Formula	Symmetry	Case	Functional	Remark	Result
AlS	#12	-	r2SCAN+rVV10 shifted to the HSE06 gap	-	refractive index in the long-wavelength limit 2.41; electronic dielectric constant 5.82; n(589 nm) 2.60; optical anisotropy Δn in the long-wavelength limit 0.194; Δn(589 nm) 0.321; direct absorption edge (α = 1 μm⁻¹) 2.44 eV
AmNiLiF6	#163	-	r2SCAN+U	-	electron DOS effective mass 16 m0; CB effective density of states at 300 K 1.6e+21 cm⁻³; energy separation to the next conduction band of the same spin 0.00 eV; separation between Ec↑ and Ec↓ 2.63 eV; m*_DOS,h 23 m0; effective valence band density of states (300 K) 2.7e+21 cm⁻³
1L MoS2 channel with an amorphous Al0.9Ta0.1O1.6 dielectric	-	-	r2SCAN with hybrid band edges	a learned potential made the glass; this method failed its lab check	electron injection barrier 2.095 eV; hole injection barrier 2.972 eV
Co4Y3Si4	#71	-	r2SCAN	-	first-neighbor distance r(Co–Si) 2.27 Å; first-neighbor distance r(Y–Co) 2.99 Å; first-neighbor distance r(Y–Si) 2.99 Å
monoclinic HfO2	-	Sr_Hf-F_O	HSE06	the host may rearrange around F_O–Sr_Hf(+2); a lower state of F_O–Sr_Hf(+2) may be missing	net magnetic moment of the defect with charge +2 1 μB
MgIn2TiO6	R3	-	r2SCAN	-	Mg c-axis RMS displacement at 298 K 0.078 Å; rms vibrational amplitude of magnesium in a direction perpendicular to c at 298 K 0.071 Å; In c-axis RMS displacement at 298 K 0.070 Å; rms vibrational amplitude of indium in a direction perpendicular to c at 298 K 0.064 Å; Ti c-axis RMS displacement at 298 K 0.066 Å; rms vibrational amplitude of titanium in a direction perpendicular to c at 298 K 0.064 Å
GaCoNd3Se7	#173	-	r2SCAN	-	total magnetization excluding 4f moments 0.00 μB per formula unit
In2PtLa	#63	-	r2SCAN	-	CIELAB lightness 80; color coordinate a* -1; b* 2; C* 2
YHf2N3	Immm	-	r2SCAN	-	DOS(EF) 0.24 per eV per atom
Co3Fe2	#139	-	r2SCAN	-	magnetisation μ0M 2.34 T; degree of spin polarisation at the Fermi energy -38 %
Cu7Ca3Si4	#12	-	r2SCAN	-	plasma frequency ωp 3.78 eV; rms Fermi velocity ⟨v_F²⟩^(1/2) 5.57 ×10⁵ m/s; ρλ 20.6 ×10⁻¹⁶ Ω m²; smallest intraband plasma frequency 2.59 eV; largest principal plasma frequency 5.05 eV; ρλ product along the best axis 12.0 ×10⁻¹⁶ Ω m²
Y4GeTe4	#12	-	r2SCAN+rVV10	-	rms vibrational amplitude of Y in the a direction at 298 K 0.091 Å; rms displacement u_rms of Y along [010] at T = 298 K 0.087 Å; Y c-axis RMS displacement at 298 K 0.091 Å; rms vibrational amplitude of Ge in the a direction at 298 K 0.083 Å; rms displacement u_rms of Ge along [010] at T = 298 K 0.079 Å; Ge c-axis RMS displacement at 298 K 0.083 Å
MnBaSe3	#15	-	r2SCAN+rVV10	-	theoretical density 5.67 g/cm3
GaCa3Na3P4	#186	-	r2SCAN	-	bulk/shear modulus ratio 1.71; vl 5.65 km/s; sound velocity vT (shear mode) 3.24 km/s; mean sound speed 3.60 km/s; θ_Debye 376 K; theoretical minimum κL 0.83 W/(m·K)
Hf2Fe2Al	Immm	-	r2SCAN	-	atomic volume 16 A^3/atom
KSnP	P63mc	-	rSCAN	doubtful	me* 0.34 m0